First-principles data

Formula & Symmetry & System & Functional & Remark & Result \\
\hline
Sc$_5$Au$_2$Sb & I4/mcm & - & DFT (r2SCAN) & - & shear modulus 33.8 GPa; Young's modulus 89.0 GPa; Poisson ratio 0.32; density 7.03 g/cm³; hydrostatic bulk modulus 80.6 GPa; universal anisotropy index 0.65 \\
FrK$_2$VO$_4$ & I$\bar{4}$2m & - & r2SCAN+U & - & hole mass (in the ab plane) 3.8 m_e; hole mass (along c) 5.8 m_e \\
LiF(100) [Fm$\bar{3}$m] on Mg$_2$NF(001) [I4$_1$/amd] & - & - & r2SCAN+rVV10 & - & work of separation 1.27 J/m²; shortest distance across 2.01 Å; interface dipole -0.440 eV \\
Ag2CdSnTe4 & I-42m & holes & r2SCAN+SOC & The undoped crystal's own electrons and holes change the coefficient by 10 μV/K or more up to 10¹⁹ per cm³ at 300 K, up to 10¹⁹ at 600 K and up to 10²⁰ at 900 K, and the second set's often at heavier doping and lower temperature too. Those values, of which some even have their sign reversed, hang on the gap, and on giving electrons and holes the same relaxation time. r2SCAN usually makes a gap too narrow. HSE06 gives these bands a gap of 0.38 eV & Seebeck coefficient at 600 K (doping 1e+18 per cm³) -70 μV/K; Seebeck coefficient at 600 K (doping 1e+19 per cm³) 100 μV/K; Seebeck coefficient at 600 K (doping 1e+20 per cm³) 166 μV/K; Seebeck coefficient at 600 K (doping 1e+21 per cm³) 70 μV/K \\
Ag2GaAl2 & R-3m & - & DFT (r2SCAN) & - & electrons per atom (filled shells, Ag 4d) 9.8; band centre from the Fermi level (filled shells, Ag 4d) -5.38 eV; electrons per atom (filled shells, Ga 4s) 1.1; band centre from the Fermi level (filled shells, Ga 4s) -5.86 eV; electrons per atom (filled shells, Ga 4p) 2.0; band centre from the Fermi level (filled shells, Ga 4p) -4.57 eV \\
AgCuPSe4 & I-4 & - & r2SCAN+rVV10 & - & energy of formation -0.11 eV/atom \\
La4As2SSe2 & C2/m & - & DFT (r2SCAN) & - & lattice constant a 16.31 Å; lattice constant b 4.397 Å; lattice constant c 7.451 Å; density 5.697 g/cm³; mean distance to the nearest neighbour 2.955 Å; β of the conventional cell 102.4 ° \\
VSi7C8 & P3m1 & - & DFT (LDA) & doubtful: it includes the strain energy of another functional's geometry & energy of formation -0.16 eV/atom \\
amorphous Zr53Hf34P13 & - & - & DFT (r2SCAN) & a learned potential made the glass; some cells are partly ordered & harmonic heat capacity (100 K) 0.155 J/(g K); harmonic heat capacity (150 K) 0.185 J/(g K); harmonic heat capacity (200 K) 0.199 J/(g K); harmonic heat capacity (250 K) 0.206 J/(g K); harmonic heat capacity (300 K) 0.210 J/(g K); harmonic heat capacity (400 K) 0.215 J/(g K) \\
CaC2-type barium peroxide & - & Ba vacancy migration, ion charge: 2, path: the easiest that leads in all three directions & r2SCAN on a learned potential's paths & - & migration barrier in all three directions 2.03 eV \\
HgGe2Br4 & Cm & - & r2SCAN+rVV10 & - & field gradient Vzz (Ge) 8.48 ×10²¹ V/m²; field gradient's asymmetry (Ge) 0.62; quadrupole coupling size (Ge) 40.2 MHz; highest NQR line (Ge) 6.49 MHz \\
AgGeF$_6$ & C2/m & - & r2SCAN+rVV10 & - & hole mass (along b) 1.3 m_e; hole mass (at 2° from c) 3.3 m_e \\
(0 0 1) BaAl$_2$HfO$_6$ surface & P$\bar{1}$ & - & the study of adsorption in HSE06+D4 (starting from r2SCAN's structures) & - & adsorption energy of F by HSE06+D4 2.34 eV \\
Y$_3$ZrAl$_8$ & R3m & - & DFT (r2SCAN) & - & states at the Fermi level per eV per atom of its element (Y 4d) 0.63; states at the Fermi level per eV per atom of its element (Zr 4d) 0.90; states at the Fermi level per eV per atom of its element (Al 3p) 0.14 \\
AlH$_4$ & P$\bar{3}$1m & - & r2SCAN+rVV10 & - & electron mass (in the ab plane) 0.33 m_e \\
TiVGeC & P$\bar{3}$m1 & double counting: fixed, bands: pbesol, kelvin: 600 & PBEsol+DMFT at 600 K with a fixed double counting & - & magnetic ions' share of the states at the poorer edge of the gap by DMFT, taken as 0 if there is no gap or a wide band sets it 0.00 % \\
a-SiO$_2$–B$_2$O$_3$–Na$_2$O–Al$_2$O$_3$ (82.9 mol% SiO$_2$, 11.5 mol% B$_2$O$_3$, 4.3 mol% Na$_2$O, 1.3 mol% Al$_2$O$_3$) & - & - & r2SCAN+rVV10 & a learned potential made the glass & harmonic heat capacity (500 K) 1.01 J/(g K); harmonic heat capacity (600 K) 1.08 J/(g K) \\
YbPO4 & I41/amd & - & BEEF-vdW & - & net moment 0.17 μB/atom \\
WMoSe4 & P-3m1 & at 300 K & r2SCAN+rVV10 & - & lattice thermal conductivity 35 W/(m K); isotopically pure lattice thermal conductivity 38 W/(m K); lattice thermal conductivity in 100 nm grains 15 W/(m K); lattice thermal diffusivity 19 mm²/s; isochoric heat capacity 1.85 MJ/(m³ K); heat capacity weighted anharmonic linewidth percent of frequency 0.25 \\
PtHg4 & Im-3m & (100) surface, ending in half a plane of Hg over Pt & DFT (r2SCAN) & - & work function 4.10 eV \\
Bi$_3$AsSe$_3$ & P2$_1$/m & holes & r2SCAN+SOC & The undoped crystal's own electrons and holes change the coefficient by 10 μV/K or more up to 10¹⁹ per cm³ at 300 K, up to 10²⁰ at 600 K and up to 10²⁰ at 900 K, and the second set's often at heavier doping and lower temperature too. Those values, of which some even have their sign reversed, hang on the gap, and on giving electrons and holes the same relaxation time. r2SCAN usually makes a gap too narrow. HSE06 gives these bands a gap of 0.04 eV & highest power factor over relaxation time (300 K) 9.0 ×10¹⁰ W/(m K² s); highest power factor over relaxation time (600 K) 28 ×10¹⁰ W/(m K² s); highest power factor over relaxation time (900 K) 47 ×10¹⁰ W/(m K² s) \\
CuBSe$_2$ & Pna2$_1$ & $\mathrm{Si_{B}}$ & r2SCAN with HSE06 band edges & - & zero phonon line (electron capture at charge 0) 1.50 eV; relaxation energy (electron capture at charge 0) 1.20 eV; mean phonon energy (electron capture at charge 0) 13 meV; lower bound on the Huang Rhys factor (electron capture at charge 0) 93.4; classical barrier to nonradiative capture (electron capture at charge 0) 0.02 eV \\
FeRhO4 & P21/c & - & r2SCAN+U & - & elastic constant (C11) 305 GPa; elastic constant (C12) 152 GPa; elastic constant (C13) 144 GPa; elastic constant (C22) 212 GPa; elastic constant (C23) 154 GPa; elastic constant (C33) 380 GPa \\
Ca$_2$FeN$_2$ & C2/m & - & DFT (r2SCAN) & - & mean Bader charge (Ca) 1.42 e; mean Bader charge (Fe) 0.63 e; mean Bader charge (N) -1.73 e \\
Nd$_2$MgRuO$_6$ & P2$_1$/c & - & DFT (r2SCAN) & - & volume 12.1 Å³/atom \\
V$_{12}$CrSi$_3$ & Pmmm & - & DFT (r2SCAN) & - & energy of formation -0.38 eV/atom \\
TaPtTe$_3$ & P3 & - & r2SCAN+rVV10 & - & net moment 0.00 μB/atom \\
chalcopyrite BeCN$_2$ & I$\bar{4}$2d & - & DFT (r2SCAN) & - & energy of formation -0.47 eV/atom \\
FeCuN & P4/nmm & P = 12 GPa & SevenNet-l3i5 (machine-learned potential) & - & volume 9.5 Å³/atom \\
C$_{16}$H$_{10}$ZnN$_4$O$_2$ & P$\bar{1}$ & - & rVV10 & - & bulk modulus 19 GPa \\
Nb$_4$C$_2$BiS & P$\bar{6}$m2 & - & DFT (r2SCAN) & - & field gradient Vzz (C) 0.45 ×10²¹ V/m²; field gradient's asymmetry (C) 0.00; field gradient Vzz (Bi) -42.3 ×10²¹ V/m²; field gradient's asymmetry (Bi) 0.00; quadrupole coupling size (Bi) 432 MHz; highest NQR line (Bi) 71.9 MHz \\
TaTi5C2 & Pm & - & PET-OMat-S (machine-learned potential) & - & bulk modulus 143 GPa \\